Calculated properties

Within r2SCAN meta-GGA, orthorhombic Ca2PN3 in #64 is found to have a density ρ of 3.38 g/cm^3, an energy above the convex hull of competing phases of -228 meV atom⁻¹ and a cohesive energy of 4.98 eV atom⁻¹.

Within r2SCAN+rVV10, rhombohedral GaS (gallium monosulfide) in #166 is found to have a density ρ of 3.91 g/cm^3, an energy above the convex hull of competing phases of 6 meV atom⁻¹ and a cohesive energy of 3.82 eV atom⁻¹. Experiment gives GaS (hexagonal, P63/mmc) a density of 3.75 g/cm³.

Within r2SCAN+rVV10, amorphous Zr35Hf25La25Ti15 oxide (remark: a learned potential made the glass) is found to have a density ρ of 6.40 g/cm^3.

Within DFT (PBEsol), rock-salt stannous sulfide in #225 is found to have a density ρ of 5.293 g/cm^3, a ⟨dNN⟩ of 2.870 Å, a lattice parameter a of 5.741 Å and a minimum pair distance r_min around Sn sites of 2.870 Å. As measured, SnS (Fm-3m) has a = 5.8 Å (NaCl type, 298 K). As measured, SnS (Pnma) has a density of 5.27 g/cm³.

(ZrO2)0.462(Y2O3)0.156(HfO2)0.277(TiO2)0.104 glass was studied in r2SCAN+rVV10 (remark: a learned potential made the glass), where its density ρ equals 6.187 g/cm^3, its E-modulus equals 122.032 GPa, its average cation CN equals 6.382, its mean bond distance equals 2.160 Å and its formation energy E_f equals -3.709 eV atom⁻¹.

Cu3Ga2IrO6 in C2/m was studied in r2SCAN meta-GGA, where its density ρ equals 7.57 g/cm^3, its energy above the convex hull of competing phases equals 45 meV atom⁻¹ and its cohesive energy equals 4.67 eV atom⁻¹.

TaFeNi2 in I4/mmm was studied in r2SCAN meta-GGA, where its density ρ equals 11.88 g/cm^3, its ⟨dNN⟩ equals 2.575 Å and its mean separation ⟨d⟩ between iron and its 12 closest neighbors equals 2.596 Å.

Within r2SCAN meta-GGA, triclinic MoMg2O5 in #2 is found to have a density ρ of 4.12 g/cm^3, an energy above the convex hull of competing phases of 95 meV atom⁻¹ and a cohesive energy of 5.42 eV atom⁻¹.